Calculated properties

Crystal; Symmetry; System; Theory; Calculated bandgap energy [eV]
Sc4RhGa3; P4/mmm; (110) surface, 4.7 Å film; HSEsol; 0.00
intermetallic La₄Sc; I4/mmm, no. 139; -; DFT (r2SCAN); 0.00
Zr4CO; P2/m; -; hybrid DFT (HSE06); 0.00
In₃BP₂Sb₂; Cm, no. 8; -; M06-SX; 0.00
intermetallic WNi₆Ga; P4/mmm, no. 123; -; DFT (r2SCAN); 0.00
intermetallic ScTiAuGa; P4mm, no. 99; with the lattice vectors of ScTiIrGa; DFT (r2SCAN); 0.00
lithium magnesium chloride LiMgCl₃; C2/m, no. 12; -; hybrid DFT (HSE06); 7.01
Ba₄Ge₃O₁₀; I4/mmm, no. 139; -; SOGGA; 0.63